First-principles data

tetragonal Ba5Sb2OSe (P4/mmm), n-type conduction
functional: r2SCAN + SOC
remark: The undoped crystal's own electrons and holes change the coefficient by 10 μV/K or more up to 10¹⁸ per cm³ at 900 K, and the second set's often at heavier doping and lower temperature too. Those values hang on the gap, and on giving electrons and holes the same relaxation time. r2SCAN usually makes a gap too narrow
highest power factor over relaxation time (with a coefficient of at least 100 microvolt per K, 300 K): 2.6 ×10¹⁰ W/(m K² s)
highest power factor over relaxation time (with a coefficient of at least 100 microvolt per K, 600 K): 7.3 ×10¹⁰ W/(m K² s)

orthorhombic Zr3O3N2 (Cmcm), holes in the valence band
functional: HSE06 + SOC
highest power factor over relaxation time (300 K): 27 ×10¹⁰ W/(m K² s)
highest power factor over relaxation time (600 K): 59 ×10¹⁰ W/(m K² s)
highest power factor over relaxation time (900 K): 73 ×10¹⁰ W/(m K² s)

monoclinic VAs2 (C2/m), holes in the valence band
functional: r2SCAN + SOC
remark: The undoped crystal's own electrons and holes change the coefficient by 10 μV/K or more up to 10²¹ per cm³ at 300 K, up to 10²¹ at 600 K and up to 10²¹ at 900 K, and the second set's often at heavier doping and lower temperature too. Those values, of which some even have their sign reversed, hang on the overlap, and on giving electrons and holes the same relaxation time. r2SCAN can close a real gap. HSE06 gives these bands no gap
highest power factor over relaxation time (300 K): 4.1 ×10¹⁰ W/(m K² s)
highest power factor over relaxation time (600 K): 9.1 ×10¹⁰ W/(m K² s)
highest power factor over relaxation time (900 K): 10 ×10¹⁰ W/(m K² s)

rhombohedral LaAuTeS (R-3m), holes in the valence band
functional: r2SCAN + SOC
remark: The undoped crystal's own electrons and holes change the coefficient by 10 μV/K or more up to 10¹⁹ per cm³ at 300 K, up to 10²⁰ at 600 K and up to 10²⁰ at 900 K, and the second set's often at heavier doping and lower temperature too. Those values, of which some even have their sign reversed, hang on the gap, and on giving electrons and holes the same relaxation time. r2SCAN can close a real gap
highest power factor over relaxation time (300 K): 4.0 ×10¹⁰ W/(m K² s)
highest power factor over relaxation time (600 K): 13 ×10¹⁰ W/(m K² s)
highest power factor over relaxation time (900 K): 26 ×10¹⁰ W/(m K² s)

Ba2GeS4 (Pnma), electrons
functional: r2SCAN + SOC
highest power factor over relaxation time (300 K): 6.9 ×10¹⁰ W/(m K² s)
highest power factor over relaxation time (600 K): 17 ×10¹⁰ W/(m K² s)
highest power factor over relaxation time (900 K): 25 ×10¹⁰ W/(m K² s)

hexagonal BaH2 (P63/mmc), holes in the valence band
functional: r2SCAN + SOC
highest power factor over relaxation time (300 K): 5.5 ×10¹⁰ W/(m K² s)
highest power factor over relaxation time (600 K): 13 ×10¹⁰ W/(m K² s)
highest power factor over relaxation time (900 K): 22 ×10¹⁰ W/(m K² s)

triclinic Na2Pd(SeO4)2 (P-1), n-type conduction
functional: HSE06 + SOC
remark: The electrons are so heavy that they may hop rather than move in bands, which the calculation assumes
highest power factor over relaxation time (300 K): 9.2 ×10¹⁰ W/(m K² s)
highest power factor over relaxation time (600 K): 14 ×10¹⁰ W/(m K² s)
highest power factor over relaxation time (900 K): 14 ×10¹⁰ W/(m K² s)

tetragonal Ba2AgSbO6 (I4/m), holes in the valence band
functional: r2SCAN + SOC
remark: The undoped crystal's own electrons and holes change the coefficient by 10 μV/K or more up to 10¹⁸ per cm³ at 600 K and up to 10²⁰ at 900 K, and the second set's often at heavier doping and lower temperature too. Those values, of which some even have their sign reversed, hang on the gap, and on giving electrons and holes the same relaxation time. r2SCAN usually makes a gap too narrow. HSE06 gives these bands a gap of 1.86 eV
highest power factor over relaxation time (300 K): 26 ×10¹⁰ W/(m K² s)
highest power factor over relaxation time (600 K): 36 ×10¹⁰ W/(m K² s)
highest power factor over relaxation time (900 K): 37 ×10¹⁰ W/(m K² s)